Sr3SnH2 in Cmcm | DFT-r2SCAN | unit cell volume (Z = 4): 650.4 Å³
TiSHI in R3m | r2SCAN+D3(BJ) | unit cell volume (hexagonal axes, Z = 3): 207.6 Å³
monoclinic TaP4 in C2/c | MACE-MPA-0 (machine-learned potential) | unit cell volume (20 atoms): 343.0 Å³
orthorhombic Sc3InCr2O12 in Amm2 | PET-MAD-S 1.6 (machine-learned potential) | unit cell volume: 422.3 Å³ | number of atoms in the cell: 36